Computed values

r2SCAN+U run on Ni5Te2O12 (space group C2, No. 5) finished: electron density-of-states effective mass = 13 m_0, electron effective density of states (Nc) at 300 K = 1.2e+21 cm^-3, separation between the lowest conduction band and the next one of the same spin = 0.03 eV, mh* = 7.8 m_0, density of states effective mass of holes = 8.3 m_0, Nv at 300 K = 6e+20 cm^-3